Computed values

formula & space group & functional & result \\
\hline
NaSr$_{2}$Ge$_{2}$N$_{2}$ & P2$_{1}$/m & r2SCAN+rVV10 & net spin moment 0.00 Bohr magnetons per atom \\
YbCuAs & P63/mmc & HSE & calculated E$_{gap}$ 0.10 eV \\